First-principles data

| compound | space group | case | functional | remark | Seebeck coefficient α for a doping density of 1e+20/cm³ at 900 K [μV/K] | Seebeck coefficient α for a doping density of 1e+21/cm³ at 900 K [μV/K] |
|---|---|---|---|---|---|---|
| Sr₂Sb₂O₂Te₃ | C2/m | electrons in the conduction band | r2SCAN + SOC | The undoped crystal's own electrons and holes change the coefficient by 10 μV/K or more up to 10¹⁹ per cm³ at 600 K and up to 10²⁰ at 900 K, and the second set's often at heavier doping and lower temperature too. Those values hang on the gap, and on giving electrons and holes the same relaxation time. r2SCAN usually makes a gap too narrow. HSE06 gives these bands a gap of 0.53 eV | -275 | -118 |